Computed values

Task: estimate the DFT-r2SCAN result for Sc4HfRu (P4/mmm, #123).
Answer: λ_dip (reflectance) 400 nm and reflectance at the dip 42 %

Task: estimate the r2SCAN+rVV10 result for ScHCl (R-3m, #166).
Answer: λ_dip (reflectance) 520 nm and reflectance at the dip 31 %

Q: What does DFT-r2SCAN give for Y8AsP3S4 (R-3m, #166)?
A: The λ_dip (reflectance) is 640 nm and the reflectance at the dip is 3 %.

Task: estimate the r2SCAN+rVV10 result for La8IrPt3Te4 (R-3m).
Answer: λ_dip (reflectance) 660 nm and reflectance at the dip 21 %

Q: What does r2SCAN+rVV10 give for Y3AsTe2 (C2/m, #12)?
A: The λ_dip (reflectance) is 630 nm and the reflectance at the dip is 16 %.

Task: estimate the DFT-r2SCAN result for Zr3Ti3CoAs2 (P-62m).
Answer: λ_dip (reflectance) 480 nm and reflectance at the dip 44 %

Q: What does DFT-r2SCAN give for Sr2Pd4CuP3 (P-4m2, #115)?
A: The λ_dip (reflectance) is 680 nm and the reflectance at the dip is 46 %.

Task: estimate the DFT-r2SCAN result for La2Ni3Rh (R-3m, #166).
Answer: λ_dip (reflectance) 590 nm and reflectance at the dip 51 %

Task: estimate the DFT-r2SCAN result for SrCa3Pt2 (Pmc21, #26).
Answer: λ_dip (reflectance) 430 nm and reflectance at the dip 26 %

Task: estimate the DFT-r2SCAN result for Ca2Ni3PdAs4 (P-4m2, #115).
Answer: λ_dip (reflectance) 440 nm and reflectance at the dip 29 %

Task: estimate the DFT-r2SCAN result for cubic antiperovskite Mn3AgN.
Answer: λ_dip (reflectance) 480 nm and reflectance at the dip 42 %

Q: What does DFT-r2SCAN give for Sr5Zn4Ga (P4/mmm, #123)?
A: The λ_dip (reflectance) is 700 nm and the reflectance at the dip is 59 %.

Task: estimate the DFT-r2SCAN result for manganese (Cmcm, #63).
Answer: λ_dip (reflectance) 650 nm and reflectance at the dip 40 %

Q: What does DFT-r2SCAN give for IrCuZnGa (F-43m, #216)?
A: The λ_dip (reflectance) is 390 nm and the reflectance at the dip is 34 %.

Task: estimate the DFT-r2SCAN result for Cu3Au-type HfRh3.
Answer: λ_dip (reflectance) 510 nm and reflectance at the dip 34 %

Q: What does DFT-r2SCAN give for MgAu2Zn5 (Immm)?
A: The λ_dip (reflectance) is 490 nm and the reflectance at the dip is 72 %.

Q: What does DFT-r2SCAN give for MgZr (P-3m1, #164)?
A: The λ_dip (reflectance) is 510 nm and the reflectance at the dip is 57 %.

Q: What does DFT-r2SCAN give for Hf6MnFe5 (Immm, #71)?
A: The λ_dip (reflectance) is 510 nm and the reflectance at the dip is 49 %.

Q: What does DFT-r2SCAN give for BaSrAl2Si2 (P-3m1, #164)?
A: The λ_dip (reflectance) is 740 nm and the reflectance at the dip is 26 %.

Task: estimate the DFT-r2SCAN result for Ti2Ni2CuAl5 (P4/mbm, #127).
Answer: λ_dip (reflectance) 430 nm and reflectance at the dip 44 %

Q: What does DFT-r2SCAN give for NdAgPb (P63mc, #186)?
A: The λ_dip (reflectance) is 450 nm and the reflectance at the dip is 47 %.

Q: What does DFT-r2SCAN give for LaAgSbO (P4/nmm, #129)?
A: The λ_dip (reflectance) is 620 nm and the reflectance at the dip is 9 %.

Q: What does DFT-r2SCAN give for ScMgSn (P63/mmc)?
A: The λ_dip (reflectance) is 520 nm and the reflectance at the dip is 44 %.

Task: estimate the DFT-r2SCAN result for SnNbS2 (P63/mmc, #194).
Answer: λ_dip (reflectance) 540 nm and reflectance at the dip 37 %

Task: estimate the DFT-r2SCAN result for Ti6Pd7Al16 (Fm-3m, #225).
Answer: λ_dip (reflectance) 400 nm and reflectance at the dip 45 %

Q: What does r2SCAN+rVV10 give for GeTeSe (P21/m, #11)?
A: The λ_dip (reflectance) is 460 nm and the reflectance at the dip is 43 %.

Task: estimate the DFT-r2SCAN result for Zr2TaRh3 (Immm, #71).
Answer: λ_dip (reflectance) 410 nm and reflectance at the dip 47 %

Task: estimate the DFT-r2SCAN result for Sc4Zn3Sn (R-3m, #166).
Answer: λ_dip (reflectance) 440 nm and reflectance at the dip 46 %

Task: estimate the DFT-r2SCAN result for Nd2RhSi3 (P6/mmm, #191).
Answer: λ_dip (reflectance) 410 nm and reflectance at the dip 41 %

Q: What does DFT-r2SCAN give for BaPd2PtIn4 (R-3m, #166)?
A: The λ_dip (reflectance) is 440 nm and the reflectance at the dip is 37 %.

Task: estimate the DFT-r2SCAN result for Sc4Te3Se (Cmmm, #65).
Answer: λ_dip (reflectance) 540 nm and reflectance at the dip 22 %

Task: estimate the DFT-r2SCAN result for EuPaP2 (R-3m, #166).
Answer: λ_dip (reflectance) 410 nm and reflectance at the dip 36 %